Simulation summary

| Formula | Symmetry | Method | Result |
|---|---|---|---|
| YAg3Al2 | Cmmm | r2SCAN | interband ε2 (3 eV) 14; interband ε2 (5 eV) 6.4 |
| Y2MgSe3 | I4/mmm | r2SCAN | interband ε2 (3 eV) 2.8; interband ε2 (5 eV) 5.1 |
| Fe6NiRh | Cmmm | r2SCAN | interband ε2 (3 eV) 17; interband ε2 (5 eV) 6.0 |
| Ni7Sn | Fm-3m | r2SCAN | interband ε2 (3 eV) 9.7; interband ε2 (5 eV) 7.3 |
| LaIrSiP | P4/nmm | r2SCAN | interband ε2 (0.5 eV) 2.4; interband ε2 (0.75 eV) 1.9; interband ε2 (1 eV) 4.6; interband ε2 (1.25 eV) 7.9; interband ε2 (1.5 eV) 9.5; interband ε2 (2 eV) 9.0 |
| La5As4S | Immm | r²SCAN+rVV10 | interband ε2 (0.5 eV) 1.0; interband ε2 (0.75 eV) 0.37; interband ε2 (1 eV) 0.23; interband ε2 (1.25 eV) 0.58; interband ε2 (1.5 eV) 2.4; interband ε2 (2 eV) 7.4 |
| La8Bi4SbTe3 | R-3m | r²SCAN+rVV10 | interband ε2 (0.5 eV) 1.4; interband ε2 (0.75 eV) 0.54; interband ε2 (1 eV) 0.33; interband ε2 (1.25 eV) 0.59; interband ε2 (1.5 eV) 3.9; interband ε2 (2 eV) 7.7 |
| Sc5Ru6Sb | Immm | r2SCAN | interband ε2 (0.5 eV) 104; interband ε2 (0.75 eV) 62; interband ε2 (1 eV) 29; interband ε2 (1.25 eV) 14; interband ε2 (1.5 eV) 8.6; interband ε2 (2 eV) 14 |
| NdAgAs2 | P4/nmm | r2SCAN | interband ε2 (0.5 eV) 22; interband ε2 (0.75 eV) 12; interband ε2 (1 eV) 10; interband ε2 (1.25 eV) 10; interband ε2 (1.5 eV) 9.6; interband ε2 (2 eV) 12 |
| Zr3Ir2CuZn2Al | Amm2 | r2SCAN | interband ε2 (0.5 eV) 94; interband ε2 (0.75 eV) 42; interband ε2 (1 eV) 29; interband ε2 (1.25 eV) 35; interband ε2 (1.5 eV) 32; interband ε2 (2 eV) 23 |
| Ca2Ag3ZnSn4 | P-4m2 | r2SCAN | interband ε2 (3 eV) 17; interband ε2 (5 eV) 5.0 |
| NiIr | R-3m | r2SCAN | interband ε2 (0.5 eV) 111; interband ε2 (0.75 eV) 85; interband ε2 (1 eV) 62; interband ε2 (1.25 eV) 45; interband ε2 (1.5 eV) 36; interband ε2 (2 eV) 27 |
| DyHg3 | P63/mmc | r2SCAN | interband ε2 (3 eV) 10; interband ε2 (5 eV) 5.2 |
| Ca2Ir2Si2C | C2/m | r2SCAN | interband ε2 (0.5 eV) 30; interband ε2 (0.75 eV) 28; interband ε2 (1 eV) 24; interband ε2 (1.25 eV) 20; interband ε2 (1.5 eV) 18; interband ε2 (2 eV) 13 |
| CePt2 | Fd-3m | r2SCAN | interband ε2 (3 eV) 17; interband ε2 (5 eV) 8.2 |
| CaMg2Rh | Pnma | r2SCAN | interband ε2 (3 eV) 7.7; interband ε2 (5 eV) 3.2 |